DFT results

compound, symmetry, method, result
La-Zn-Cd compound La6Zn3Cd, Amm2, r²SCAN, cell volume (20 atoms) 590.7 Å³
K2ClBr, R-3m, PBE, "cell volume (hexagonal axes, 12 atoms) 415.6 Å³"
TiPtSi (titanium platinum silicide), F-43m, PBEsol, cell volume 199.1 Å³; number of atoms in the cell 12
Ba4Ir3TaO12 (barium iridium tantalum oxide), R-3m, r²SCAN, "cell volume (hexagonal axes, 60 atoms) 829.2 Å³"